First-principles data

Formula, Symmetry, Case, Functional, Remark, Result
Zr3AlGe5, Amm2, -, r2SCAN, -, ω_p 2.92 eV; rms band velocity at the Fermi level 5.03 ×10⁵ m/s; resistivity–mean free path product (ρλ) 31.9 ×10⁻¹⁶ Ω m²; lowest Drude plasma frequency 1.65 eV; plasma frequency along the direction where it is highest 3.86 eV; ρ × λ (best axis) 19.6 ×10⁻¹⁶ Ω m²
MnLi2As2O7, C2/c, -, PBE+U, -, largest local spin magnetic moment μ_spin 4.610 μB
melt-quenched amorphous Al2O3, -, "substitutional La on the Al site, site-averaged", r2SCAN, the same calculation in HSE06 failed its lab check; a learned potential made the glass, (0/+) charge transition level above the VBM -0.17 eV; (-/0) charge transition level above the VBM 4.62 eV
Au2Rb6OF, R-3m, -, r²SCAN+rVV10, -, Au 5d projected DOS at the Fermi level (states/eV per Au atom) 0.005; O 2p projected DOS at the Fermi level (states/eV per O atom) 0.078; F 2p projected DOS at the Fermi level (states/eV per F atom) 0.018
Ti3Nb2ZrGe2Si, Amm2, -, r2SCAN, doubtful: two programs disagree under PBEsol, extinction coefficient at 589 nm 3.823
BaF2(111) [Fm-3m] with a GaP(110) [F-43m] overlayer, -, -, r²SCAN+rVV10 with HSE06 band edges, -, valence band discontinuity ΔE_v (positive if higher in GaP) 5.09 eV; conduction band discontinuity ΔE_c (positive if higher in GaP) -1.54 eV
C4H6As10, P21/c, -, HSE06+D3(BJ), -, calculated direct band gap 0.719 eV
Hf4V2Al3C3, C2/c, -, r2SCAN, -, net magnetic moment μ 0.0 μB/atom